Calculated properties

ReRu intermetallic in Pmma, No. 51; DFT-r2SCAN; cell volume V (4 atoms) 56.20 Å³
Ba<sub>3</sub>ZnV<sub>4</sub>(PO<sub>4</sub>)<sub>8</sub> in P1, No. 1; r²SCAN+U; cell volume V 649.0 Å³; number of atoms in the cell 48; volume per atom 13.52 Å³
Zn<sub>2</sub>TeSe in R3m, No. 160; HSE06+D3; cell volume V (hexagonal axes) 297.8 Å³; number of formula units Z 3; volume per atom 24.82 Å³
Sn3Si2Ge11 in Pm; r²SCAN+rVV10; cell volume V 392.4 Å³; number of atoms in the cell 16
titanium molybdenum phosphide TiMoP<sub>2</sub> in P-3m1, No. 164; PBEsol+SOC; cell volume V (Z = 1) 57.37 Å³
lanthanum ruthenium silicide LaRuSi<sub>2</sub> in Cmcm, No. 63; DFT-r2SCAN; cell volume V 310.6 Å³; number of formula units Z 4
zirconium diselenide (ZrSe<sub>2</sub>) in Pbcn, No. 60; DFT-PBE; cell volume V (36 atoms) 935.2 Å³
Y2IrO5 in C2/m; DFT-r2SCAN; cell volume V 425.9 Å³; number of formula units Z 4
Co2NiSn6 in P-3m1; DFT (LDA); cell volume V 168.6 Å³; number of formula units Z 1
cesium chloride CsCl<sub>3</sub> in R-3m, No. 166; PET-OMAD-S (machine-learned potential); cell volume V (hexagonal axes, Z = 3) 561.9 Å³
iron cobalt silicide FeCoSi in P6<sub>3</sub>/mmc, No. 194; rev-vdW-DF2; cell volume V (Z = 2) 65.24 Å³
silver chromate (Ag<sub>2</sub>CrO<sub>4</sub>) in Pnma, No. 62; DFT-r2SCAN; cell volume V 383.6 Å³; number of formula units Z 4
SrMnO3 in Pm-3m; SevenNet-l3i5 (machine-learned potential) (remark: not the ground state); cell volume V (Z = 1) 58.27 Å³
K2NiF4-type potassium tetrafluoromanganate(II); DFT-PBEsol; cell volume V 226.7 Å³; number of atoms in the cell 14
La4CoIn in C2/m; r²SCAN+rVV10; cell volume V (24 atoms) 704.4 Å³; volume per atom 29.35 Å³
samarium bismuth tungsten oxide SmBiW<sub>2</sub>O<sub>9</sub> in Pnma, No. 62; LAK; cell volume V (Z = 4) 756.6 Å³
Ba<sub>2</sub>LaCu<sub>2</sub>BiO<sub>7</sub> in Pmm2, No. 25; DFT-PBE; cell volume V 206.2 Å³; number of atoms in the cell 13
PdPt<sub>4</sub>Ag<sub>4</sub> intermetallic in I4/mmm, No. 139; MACE-MPA-0 (machine-learned potential); cell volume V (18 atoms) 295.3 Å³; volume per atom 16.41 Å³
cadmium vanadium sulfide CdV<sub>2</sub>S<sub>6</sub> in C2/m, No. 12; rev-vdW-DF2; cell volume V 339.0 Å³; number of formula units Z 2; volume per atom 18.83 Å³
Ni2AgSn in Ama2; DFT-PBEsol; cell volume V 228.4 Å³; number of formula units Z 4; volume per atom 14.27 Å³
LuH<sub>2</sub>Br in R-3m, No. 166; rVV10; cell volume V (hexagonal axes, Z = 6) 357.5 Å³
aluminum niobate (AlNbO<sub>4</sub>) in Pnc2, No. 30; MACE-MPA-0+D3(BJ) (machine-learned potential); cell volume V (Z = 2) 123.6 Å³
SiGe<sub>3</sub> in P6<sub>3</sub>mc, No. 186; DFT-PBE; cell volume V 182.5 Å³; number of atoms in the cell 8; volume per atom 22.81 Å³
titanium dioxide (anatase); DFT-r2SCAN; cell volume V 136.8 Å³; number of atoms in the cell 12
indium suboxide (In<sub>2</sub>O) in Pn-3m, No. 224; DFT-PBE; cell volume V (6 atoms) 135.7 Å³; volume per atom 22.62 Å³
alpha-tin; DFT-PBEsol; cell volume V (8 atoms) 279.8 Å³
TaVW4Mo2 in P-4m2; DFT-PBEsol; cell volume V 123.7 Å³; number of atoms in the cell 8
hafnium tungsten nitride Hf<sub>2</sub>W<sub>5</sub>N<sub>7</sub> in C2/m, No. 12; DFT-PBE; cell volume V (28 atoms) 301.4 Å³; volume per atom 10.76 Å³
hafnium nickel hydride Hf<sub>2</sub>Ni<sub>2</sub>H in Amm2, No. 38; DFT-r2SCAN; cell volume V (10 atoms) 130.4 Å³; volume per atom 13.04 Å³
SrBi2HfO6 in R3; DFT-r2SCAN; cell volume V (hexagonal axes) 469.1 Å³; number of atoms in the cell 30
Ga<sub>3</sub>PAsSb in Imm2, No. 44; WC; cell volume V 289.4 Å³; number of formula units Z 2; volume per atom 24.12 Å³
lanthanum magnesium nitride La<sub>7</sub>Mg<sub>2</sub>N<sub>8</sub> in P6<sub>3</sub>/mmc, No. 194; DFT-r2SCAN; cell volume V 589.2 Å³; number of formula units Z 2